First-principles data

Q: What does DFT (r2SCAN) give for MnRh3Ga4 (space group P4/mmm)?
A: The Vzz at the Mn nucleus is 3.08 ×10²¹ V/m², the manganese electric field gradient (EFG) asymmetry parameter is 0.00, the abs(CQ) for Mn is 24.6 MHz and the highest ν_NQR(Mn) is 7.38 MHz.

Q: What does DFT (r2SCAN) give for PtCu4Au (space group Immm)?
A: The smallest copper–copper separation d_min is 2.39 angstrom and the minimum platinum–gold bond distance d_min is 2.69 angstrom.

Q: What does DFT (r2SCAN) give for the (11-20) surface of Zn2SeS (space group R3m) (ending in Zn2SeS over Zn2SeS)?
A: The specific surface energy is 0.5 J m-2.

Q: What does TASK give for Ag2CdSiSeTe3 (space group Cm) (-3.6% biaxial strain in the (100) plane, other dimensions held)?
A: The theoretical band gap Eg is 1.5 eV.

Q: What does hybrid DFT (HSE06) give for MnSnAl (space group P42/mmc) (remark: doubtful)?
A: The lowest ω_opt(Γ) (< 0 if imaginary) is -32.28 cm⁻¹.

Q: What does DFT (r2SCAN) give for Ca2Rh3Mg (space group R-3m)?
A: The lowest ω_opt(Γ) (< 0 if imaginary) is 58.25 cm⁻¹.

Q: What does DFT (r2SCAN) give for CaPtAg (space group Cmcm)?
A: The E_form is -0.6 eV/atom.

Q: What does r2SCAN+rVV10 give for CuHgAlSe3 (space group C2221)?
A: The bulk modulus is 65 GPa.

Task: estimate the DFT (r2SCAN) result for Ba2NiSn3 (space group Fmmm).
Answer: bare plasma frequency ωpl 2.54 eV, root mean square (RMS) electron velocity on the Fermi surface 3.60 ×10⁵ m/s, product of electrical resistivity ρ and carrier mean free path λ 30.2 ×10⁻¹⁶ Ω m², minimum plasma frequency 1.40 eV, ħω_p (max) 3.04 eV and ρ × λ (best axis) 22.2 ×10⁻¹⁶ Ω m²

Q: What does r2SCAN+rVV10 give for La4Sb2Te (space group I-42d)?
A: The E_form is -1.4 eV/atom.

Task: estimate the r2SCAN+rVV10 result for Rb3Pm2HoSe6 (space group C2/m).
Answer: me* 0.53 m₀

Q: What does r2SCAN+rVV10 with dielectric-dependent hybrid r2SCAN band edges give for the CuAlTe2 (103) [I-42d]/AgInSe2 (103) [I-42d] interface, fit 2 (remark: not checked against measurements)?
A: The VBO (CuAlTe2 − AgInSe2) is 0.58 eV and the CBO (CuAlTe2 − AgInSe2) is 1.77 eV.

Q: What does DFT (r2SCAN) give for Zr4GaGe (space group P4/mcc)?
A: The average volume per atom is 20 Å3/atom.

Task: estimate the hybrid DFT (HSE06) result for a native Te interstitial in Y2TeSe2 (space group Immm) (remark: further charges may be stable).
Answer: E(4+/0) - E_VBM 0.11 eV, E_CBM - E(4+/0) 2.02 eV, E(0/−) - E_VBM 1.95 eV, E_CBM - E(0/−) 0.19 eV, E(−/2−) - E_VBM 2.12 eV and E_CBM - E(−/2−) 0.01 eV

Task: estimate the DFT (r2SCAN) result for Ba2NiPt3Sn4 (space group P-4m2).
Answer: volume-normalized absorption cross section of a small nanosphere in water (400–700 nm) 28 μm²/μm³ and volume-normalized absorption cross section of a small nanosphere in water (700–1350 nm) 5.9 μm²/μm³

Task: estimate the r2SCAN+U result for Ca3Mo2Si3O12 (space group Ia-3d).
Answer: net magnetization 0.0 μB per atom

Task: estimate the r2SCAN+rVV10 with HSE06 band edges result for I4/mmm Ba4As2O(001) on R-3c InF3(10-14), fit 2.
Answer: VBO (Ba4As2O − InF3) 5.80 eV and CBO (Ba4As2O − InF3) 0.490 eV

Q: What does r2SCAN+U give for Ba2NiFe10Sn2O22 (space group P-3m1)?
A: The Sn 5s orbital occupancy per atom is 0.6, the normalized first moment of the occupied Sn 5s projected density of states about the VBM is -6.67 eV, the Sn 5p orbital occupancy per atom is 0.9, the normalized first moment of the occupied Sn 5p projected density of states about the VBM is -4.17 eV, the O 2p orbital occupancy per atom is 5.2 and the normalized first moment of the occupied O 2p projected density of states about the VBM is -2.93 eV.

Q: What does DFT (r2SCAN) give for amorphous Ni51Ta24Zr14P11 alloy (at.%) (remark: a learned potential made the glass)?
A: The harmonic cV at 100 K is 0.168 J/(g K), the harmonic cV at 150 K is 0.215 J/(g K), the harmonic cV at 200 K is 0.238 J/(g K), the harmonic cV at 250 K is 0.251 J/(g K), the harmonic cV at room temperature is 0.259 J/(g K) and the harmonic cV at 400 K is 0.267 J/(g K).

Q: What does DFT (r2SCAN) give for BaVO3Cl (space group Pnma) (at 300 K)?
A: The lattice thermal conductivity along the a axis within a single 100 nm grain is 1.2 W/mK, the b-axis lattice thermal conductivity of a single 100 nm grain is 4.1 W/mK and the κL along c in a single 100 nm grain is 0.93 W/mK.

Q: What does HSE06 + SOC give for holes in Na2BaSi2O6 (space group P21)?
A: The Seebeck coefficient α for a doping density of 1e+18/cm³ at room temperature is 686 μV/K, the Seebeck coefficient α for a doping density of 1e+19/cm³ at room temperature is 488 μV/K, the Seebeck coefficient α for a doping density of 1e+20/cm³ at room temperature is 290 μV/K and the Seebeck coefficient α for a doping density of 1e+21/cm³ at room temperature is 101 μV/K.

Q: What does DFT (PBEsol) give for CrOCl (space group Pmmn)?
A: The isotropic shear modulus is 17.9 GPa, the isotropic Young's modulus is 43.7 GPa, the polycrystalline Poisson's ratio ν is 0.219, the C11 is 130 GPa, the C12 is 20.5 GPa and the C13 is 2.1 GPa.

Task: estimate the hybrid DFT (HSE06) result for TlYTe4 (space group P4/nbm).
Answer: theoretical smallest direct band-gap energy Eg,dir 1.61 eV

Task: estimate the r2SCAN shifted to the HSE06 gap result for ScP5 (space group P21/m).
Answer: zero-frequency electronic refractive index 3.61, electronic part of the relative permittivity (εel) 13.0, optical constant n at 589 nm 4.24, zero-frequency electronic birefringence Δn(0) 0.193, refractive-index anisotropy at 589 nm 0.653 and photon energy hν at the 1 per micron onset of direct absorption 1.26 eV

Task: estimate the DFT (r2SCAN) result for the O 1s core level of LaTiNbO6 (space group C2) (reference: IrO2, in space group 136).
Answer: core-level-to-VBM binding energy difference 527.51 eV, core-level shift -2.49 eV, initial-state contribution to the binding energy shift -3.72 eV and core-hole screening contribution to the binding energy shift 1.23 eV

Task: estimate the r2SCAN+rVV10 result for C3H9NO3S (space group P212121).
Answer: C 2p orbital occupancy per atom 3.1, normalized first moment of the occupied C 2p projected density of states about the VBM -4.64 eV, H 1s orbital occupancy per atom 0.7, normalized first moment of the occupied H 1s projected density of states about the VBM -5.44 eV, O 2p orbital occupancy per atom 4.9 and normalized first moment of the occupied O 2p projected density of states about the VBM -2.38 eV

Task: estimate the hybrid DFT (HSE06) result for PtSi2 (space group Pnnm).
Answer: density of states within about 0.2 eV of the Fermi energy 0.255 states/eV per atom

Q: What does Boltzmann equation in r2SCAN+rVV10 give for In2GeTe (space group I-42d)?
A: The fractional contribution of intermode tunnelling to κph at room temperature from the phonon Boltzmann equation in r2SCAN is 1.86 %, the lattice thermal conductivity anisotropy ratio κ_max/κ_min at room temperature (BTE, r2SCAN) is 1.15, the smallest eigenvalue of the κL tensor at room temperature (r2SCAN-BTE) is 4.90 W/mK, the ⟨Γ/ω⟩ (phonon BTE, r2SCAN, 300 K) is 1.04 % and the r²SCAN+rVV10 κl,avg at room temperature is 5.39 W/mK.

Q: What does r2SCAN+U give for V5O12 (space group P21/c)?
A: The volume scaling exponent of the magnetic moment is -0.07 and the K is 45.8 GPa.

Task: estimate the DFT (r2SCAN) result for KCr3Te3 (space group P63/m).
Answer: E_form -0.6 eV/atom

Q: What does DFT (r2SCAN) give for LaAu6In (space group Pmm2)?
A: The Vzz at the La nucleus is 2.56 ×10²¹ V/m², the abs(CQ) for La is 12.7 MHz, the highest ν_NQR(La) is 2.71 MHz, the Vzz at the In nucleus is -11.6 ×10²¹ V/m² and the indium electric field gradient (EFG) asymmetry parameter is 0.39.

Task: estimate the a learned potential, on slabs that it relaxed and DFT didn't result for GaSiO3 (space group P-31m).
Answer: ⟨γ⟩_Wulff (MLIP-relaxed slabs, not DFT-relaxed) 1.40 J m-2, Wulff area fraction of the main facet family from slabs relaxed with a machine-learning potential but not with DFT 57 %, Wulff shape flatness (MLIP-relaxed slabs, no DFT relaxation) 1, elongation of the equilibrium crystal shape from slabs relaxed with a machine-learned potential rather than DFT 1.06 and equilibrium morphology sphericity (slabs optimised by ML potential, not by DFT) 0.959